Calculated properties

crystal, symmetry, theory, isobaric heat capacity Cp at 300 K (PBEsol) [J/(mol K)]
Lu2HfO4S, Cmc21, "PBEsol, quasi-harmonic to first order, at constant pressure", 164.0
ThLa, "Fd3̄m, no. 227", "PBEsol, quasi-harmonic to first order, at constant pressure, with the electrons' part, if any", 52.4
Th₃GeC, "Cmcm, no. 63", "PBEsol, quasi-harmonic to first order, at constant pressure", 121.0
SnPd₂Dy, "P6₃/mmc, no. 194", "PBEsol, quasi-harmonic to first order, at constant pressure, with the electrons' part, if any", 100.4